Simulation summary

compound & symmetry & functional & absorption of a small sphere in water (400 to 700 nm) [μm²/μm³] & absorption of a small sphere in water (700 to 1350 nm) [μm²/μm³] \\
\hline
PrNiZn & P-62m & r2SCAN meta-GGA & 16 & 5.1 \\
AlRhY & P-62m, hexagonal & r2SCAN meta-GGA & 15 & 5.6 \\
Rh$_3$ZrY$_2$ & P-3m1, trigonal & r2SCAN meta-GGA & 18 & 7.1 \\
Pd$_7$YSb$_2$ & I4/mmm, tetragonal & r2SCAN meta-GGA & 16 & 5.5 \\
GaAuY & C2/m, monoclinic & r2SCAN meta-GGA & 21 & 5.5 \\
Rh$_2$Hf$_8$O & C2/m, monoclinic & r2SCAN meta-GGA & 14 & 4.9 \\
ordered Ba$_{0.5}$Sr$_{0.5}$MgBi$_2$ & I4mm, tetragonal & r2SCAN+rVV10 & 8.3 & 14 \\
Ga$_8$Y$_3$ & C2/m, monoclinic & r2SCAN meta-GGA & 10 & 4.1 \\
Y7Rh2S2 & Imm2 & r2SCAN meta-GGA & 19 & 6.9 \\
ScPd2Si & Pnma & r2SCAN meta-GGA & 15 & 5.1 \\
HfPdAu & C2/m & r2SCAN meta-GGA & 9.4 & 7.8 \\
Be$_5$Ir & F-43m, cubic & r2SCAN meta-GGA & 16 & 12 \\
GaPdCoMn & F-43m, cubic & r2SCAN meta-GGA & 16 & 9.0 \\
NiCo$_3$Y$_2$ & R-3m, rhombohedral & r2SCAN meta-GGA & 14 & 4.0 \\
Sn$_4$In$_2$NiSr$_2$ & I4/mmm, tetragonal & r2SCAN meta-GGA & 15 & 3.7 \\
Ru$_2$LaCaGe$_2$ & P4mm, tetragonal & r2SCAN meta-GGA & 16 & 4.5 \\
IrRhWV & I-4m2, tetragonal & r2SCAN meta-GGA & 8.0 & 4.5 \\
HfZr & C2/m & r2SCAN meta-GGA & 11 & 4.1 \\
Al$_3$In$_2$RhY$_3$ & P-62m, hexagonal & r2SCAN meta-GGA & 14 & 5.8 \\
Pd$_7$As$_2$Se$_2$ & C2/m, monoclinic & r2SCAN meta-GGA & 19 & 5.5 \\
WTiHf & Imma, orthorhombic & r2SCAN meta-GGA & 9.9 & 4.8 \\
WRu2P & P4/mmm & r2SCAN meta-GGA & 8.4 & 3.9 \\
ZrYSi & P4/nmm, tetragonal & r2SCAN meta-GGA & 14 & 6.9 \\
InZnCuRh & F-43m, cubic & r2SCAN meta-GGA & 29 & 5.2 \\
Ca2SnBi4 & I4/mmm & r2SCAN+rVV10 & 22 & 3.1 \\
InAg$_3$Y$_2$ & Fmmm, orthorhombic & r2SCAN meta-GGA & 28 & 6.0 \\
GaIr$_2$SrSi & P4/nmm, tetragonal & r2SCAN meta-GGA & 17 & 5.2 \\
Pa$_2$KCs$_2$O$_7$ & I4/mmm, tetragonal & r2SCAN meta-GGA & 3.3 & 8.0 \\
Bi2PdO4 & I4cm & r2SCAN meta-GGA & 5.7 & 2.5 \\
Sn$_2$ZnHf$_6$ & P-62m, hexagonal & r2SCAN meta-GGA & 16 & 5.1 \\
Ga$_3$RhCo$_2$ & P4/mmm, tetragonal & r2SCAN meta-GGA & 17 & 6.5 \\
Cu$_7$Mg & Fm-3m, cubic & r2SCAN meta-GGA & 31 & 0.98 \\